According to r²SCAN+rVV10, BeSiB2S6 [C2] has a cell volume V (20 atoms) of 316.0 Å³.

At the r²SCAN level, Rh2BiAsS2 [P21] shows a cell volume V of 217.2 Å³ and a number of atoms in the cell of 12.

At the PET-OMat-S (machine-learned potential) level, TiCuZnAl [Pmmm] shows a cell volume V (4 atoms) of 58.21 Å³.

At the rigid-ion Morse (force field) level, Sr2Al2O5 [C2/m] shows a cell volume V (18 atoms) of 228.1 Å³ and a volume per atom of 12.67 Å³.

At the optB86b-vdW level, Pb2La4I3 [P-3m1] shows a cell volume V (Z = 1) of 340.1 Å³ and a volume per atom of 37.79 Å³.

According to r²SCAN, HfSi2Ge3 [Cm] has a cell volume V (24 atoms) of 496.0 Å³ and a volume per atom of 20.67 Å³.

According to r²SCAN+rVV10, Cs2CuTaSe4 [Pmmn] has a cell volume V (16 atoms) of 522.7 Å³.

At the PET-OMat-S (machine-learned potential) level, TiSi7C8 [P3m1] shows a cell volume V of 173.5 Å³ and a number of formula units Z of 1.

According to PBEsol, Pd2CuGa [P4/mmm] has a cell volume V (Z = 1) of 54.10 Å³.

At the r²SCAN+rVV10 level, ZrO(CO3) (zirconium oxycarbonate) [P-1] shows a cell volume V of 309.4 Å³ and a number of atoms in the cell of 24.

According to PET-MAD-S 1.6 (machine-learned potential), WIrGe2 [Fm-3m] has a cell volume V (Z = 4) of 232.5 Å³ and a volume per atom of 14.53 Å³.

According to SevenNet-l3i5 (machine-learned potential), ScInGa2Se6 [P-3m1] has a cell volume V of 262.1 Å³, a number of formula units Z of 1 and a volume per atom of 26.21 Å³.